{"formula": "monoclinic zirconia(110) surface", "sg": "C2/m, no. 12", "xc": "DFT (r2SCAN)", "surface energy [J/m²]": 0.91, "lab value": "ZrO2 (monoclinic, P21/c): mean surface energy 1.9 J/m² (surface enthalpy, derived from calorimetric data)"}
{"formula": "monoclinic Co(VO)2(PO4)2", "sg": "P2_1/c, no. 14", "xc": "r2SCAN+U", "rms displacement along one axis at 298 K (Co) [Å]": 0.076, "rms displacement along one axis at 298 K (V) [Å]": 0.064, "rms displacement along one axis at 298 K (P) [Å]": 0.062, "rms displacement along one axis at 298 K (O) [Å]": 0.090}
{"formula": "tetragonal calcium molybdenum ruthenium phosphide (CaMoRuP2)", "sg": "I-4m2, no. 119", "xc": "DFT (r2SCAN)", "quadrupole coupling size (Mo) [MHz]": 4.87, "highest NQR line (Mo) [MHz]": 1.46, "field gradient Vzz (Ru) [×10²¹ V/m²]": 8.70, "field gradient's asymmetry (Ru)": 0.00, "quadrupole coupling size (Ru) [MHz]": 96.7, "highest NQR line (Ru) [MHz]": 29.0}
{"formula": "tetragonal lanthanum yttrium germanide (La5YGe4)", "sg": "P4/mmm, no. 123", "xc": "DFT (r2SCAN)", "density [g/cm³]": 6.60, "energy above competing phases [meV/atom]": 304, "cohesive energy [eV/atom]": 4.55, "states at Fermi level [per eV per atom]": 0.61}
{"formula": "rhombohedral silver rhodium chloride (Ag6RhCl12)", "sg": "R-3, no. 148", "xc": "r2SCAN+rVV10", "net moment [μB per atom]": 0.00}
{"formula": "C30H28B2N2O4", "sg": "P-1", "xc": "r2SCAN+rVV10", "gap slope with pressure [meV/GPa]": -82.0, "calculated gap slope with log volume [eV]": 0.99, "calculated least direct gap slope with log volume [eV]": 0.90, "hydrostatic bulk modulus [GPa]": 12.1}
{"formula": "SrIr3Ga2", "sg": "P6/mmm", "xc": "DFT (r2SCAN)", "remark": "doubtful", "density of states within about 0.2 eV of the Fermi level [states/eV per atom]": 0.462}
{"formula": "rhombohedral potassium copper phosphide (K3Cu3P2)", "sg": "R-3m, no. 166", "case": "mobile electrons", "xc": "HSE06 + spin-orbit coupling", "Seebeck coefficient at 300 K (doping 1e+18 per cm³) [μV/K]": -505, "Seebeck coefficient at 300 K (doping 1e+19 per cm³) [μV/K]": -309, "Seebeck coefficient at 300 K (doping 1e+20 per cm³) [μV/K]": -133, "Seebeck coefficient at 300 K (doping 1e+21 per cm³) [μV/K]": -43}
{"formula": "rhombohedral Ce2SeF4", "sg": "R-3m, no. 166", "xc": "r2SCAN+U", "percent change of axes for 1 percent of volume (a)": 0.28, "percent change of axes for 1 percent of volume (c)": 0.43}
{"formula": "Fr2Cs6Te3Se", "sg": "Fmm2", "xc": "DFT (r2SCAN)", "volume [Å³ per atom]": 58.2}
{"formula": "orthorhombic calcium aluminum silicide (Ca3Al2Si2)", "sg": "Immm, no. 71", "xc": "DFT (r2SCAN)", "rms displacement along one axis at 0 K (Ca) [Å]": 0.054, "rms displacement along one axis at 0 K (Al) [Å]": 0.056, "rms displacement along one axis at 0 K (Si) [Å]": 0.056}
{"formula": "monoclinic hafnium oxide", "case": "nearest-neighbor Mg(Hf)–Al(Hf) pair", "xc": "PBE0", "remark": "the host may rearrange around Al_Hf–Mg_Hf(0)", "binding energy (positive if they attract) (Al_Hf(0) + Mg_Hf(0) → Al_Hf–Mg_Hf(0)) [eV]": 1.11}